- MgMnO(PO4) (Cc), at 600 K: r2SCAN+U cubic anharmonic force as a percentage of the harmonic force at classical thermal displacements 19, percentage contribution of four-phonon processes to the scattering of heat-carrying phonons 18, percentage of lattice thermal conductivity from wave-like tunnelling 35
- In2Te3 (Imm2), at 600 K: r2SCAN+rVV10 cubic anharmonic force as a percentage of the harmonic force at classical thermal displacements 29, percentage contribution of four-phonon processes to the scattering of heat-carrying phonons 34, percentage of lattice thermal conductivity from wave-like tunnelling 10